{"formula": "tetragonal V4RuRh4", "sg": "I4/mmm", "xc": "r2SCAN", "incompressibility [GPa]": 230}
{"formula": "orthorhombic ErSi (erbium monosilicide)", "sg": "Pnma", "xc": "r2SCAN", "400–700 nm absorption cross section per volume of a sphere in water in the small-particle limit [μm²/μm³]": 12, "700–1350 nm absorption cross section per volume of a sphere in water in the small-particle limit [μm²/μm³]": 6.9}
{"formula": "rhombohedral Sc4PdNi2Cu", "sg": "R-3m", "case": "under biaxial strain of +1% in the (10-10) plane", "xc": "MACE-MPA-0 (machine-learned potential)", "V/N [Å³/atom]": 17.1}
{"formula": "monoclinic YbYAgS3", "sg": "C2/m", "xc": "r2SCAN", "bare Drude plasma energy [eV]": 0.70, "smallest principal value of unscreened ħω_p [eV]": 0.47, "position of the lowest plasmon resonance [eV]": 17.24, "solar absorptance α_s (opaque) [%]": 78, "visible light transmission (VLT) through a 10 nm film [%]": 78, "hyperbolic spectral bandwidth Δ(ħω) [eV]": 0.00}
{"formula": "tetragonal Hf2IrSi2 (100) surface", "sg": "P4/mbm", "case": "t_film = 9.3 Å", "xc": "optPBE-vdW", "remark": "doubtful", "DOS near E_F (about ±0.2 eV) [states/eV per atom]": 0.377}
{"formula": "Al5GaP5As", "sg": "Pmm2", "case": "+6.75% shear strain between [001] and [010]", "xc": "PBEsol", "average electron effective mass [m_0]": 0.32}
{"formula": "CoTi(SO4)3", "sg": "Cc", "xc": "r2SCAN+U", "energy separation to the next valence band of the same spin [eV]": 0.01}
{"formula": "orthorhombic TlNdAg2S3", "sg": "Pnma", "xc": "r2SCAN", "mean Tl Bader volume [Å^3]": 28.7, "mean Ag Bader volume [Å^3]": 19.6, "mean Nd Bader volume [Å^3]": 18.9, "mean S Bader volume [Å^3]": 26.6}